1. scandium vanadate (ScVO4) (#13): derived from perturbation theory for the dielectric response (r²SCAN) largest principal refractive index 2.55, largest principal Born charge of Sc 5.40 e
2. B5PS4 (#156): HSE06 volume 14.8 Å³ per atom
3. LuScO2Cl2 (#10): r2SCAN net moment 0.00 μB per atom
4. dibarium nitride (Ba2N) (#166): r2SCAN resistivity times mean free path, ρλ (in the basal plane) 24.52 10⁻¹⁶ Ω m², resistivity times mean free path, ρλ (along c) 111.8 10⁻¹⁶ Ω m²
5. CsHfIO6 (#13): r²SCAN+rVV10 energy of formation -1.86 eV per atom
6. AlNi (#166): LDA energy of formation -0.42 eV per atom [observed: AlNi (Pm-3m): formation enthalpy -118 kJ/mol]
7. Pt2Zn (#139), (001) facet: PBE surface energy 1.61 J/m²
8. CsSnIO6 (#74): r2SCAN bulk modulus 107 GPa
9. SrMg2Bi2 (#164): PBEsol lowest optical phonon at the zone centre (negative if imaginary) 54.94 cm⁻¹, mean lattice thermal conductivity at 300 K 4.261 W/(m K), lattice thermal conductivity across the c axis at 300 K 4.237 W/(m K), lattice thermal conductivity along the c axis at 300 K 4.310 W/(m K), mean lattice thermal conductivity at 300 K with a single isotope of each element 4.288 W/(m K)
10. RbCr3O6 (#12): r2SCAN largest atomic moment 2.09 μB, magnetisation 0.68 T, size of the spin polarisation at Fermi level 100 %, lead of parallel spins over the best other order 7 meV per magnetic atom
11. titanium tribromide (TiBr3) (#167), double counting: following, kelvin: 600: PBEsol+DMFT at 600 K magnetic ions' share of the states at the poorer edge of the gap by DMFT, taken as 0 if there is no gap or a wide band sets it 0.0 %
12. Ta3Fe2Si3 (Cmcm): PBE net moment 0.00 μB per atom